Simulation summary

| crystal | symmetry | functional | result |
|---|---|---|---|
| trigonal Ca₂SBr₂ | P3̄m1 | r2SCAN+rVV10 | hole mass in the heaviest direction 2.07 mₑ; holes' distance to the next band at their edge 0.11 eV; electrons' least distance to the next band, among the states near their edge 1.80 eV; holes' least distance to the next band, among the states near their edge 0.04 eV; mean mass of the heavier carrier 1.22 mₑ; ratio of the heavier carrier's mean mass to the lighter one's 1.82 |
| chalcopyrite AgAlSe₂ | I4̄2d | r2SCAN+rVV10 | mass of the electrons' large polaron 0.173 mₑ; Fröhlich coupling α of the electrons 0.37; binding of the electrons' large polaron 12.3 meV; mean energy of the longitudinal polar phonons 33 meV |